Computed values

PBE predicts that RbFeTe2 in C2/c has a cell volume V of 580.3 Å³ and a number of atoms in the cell of 16.
r2SCAN predicts that InGa3O3N2 in P63mc has a cell volume V (Z = 2) of 207.0 Å³ and a volume per atom of 11.50 Å³.
BLYP predicts that WC-type MoC has a cell volume V (2 atoms) of 21.75 Å³ and a volume per atom of 10.88 Å³.
HSE06 predicts that Y2Co3Al in R-3m has a cell volume V (hexagonal axes, 18 atoms) of 281.3 Å³.
PBEsol gives Ga5InAs6 in Pmm2 a cell volume V of 282.8 Å³ and a number of formula units Z of 1.
r2SCAN gives La5Ni3Ga2Si3BrF in R3m a cell volume V (hexagonal axes) of 1000 Å³ and a number of formula units Z of 3.
r2SCAN predicts that PdSi6 in Pmm2 has a cell volume V of 1485 Å³ and a number of atoms in the cell of 77.
rev-vdW-DF2 predicts that WRe3Te8 in Imm2 has a cell volume V (Z = 2) of 613.7 Å³.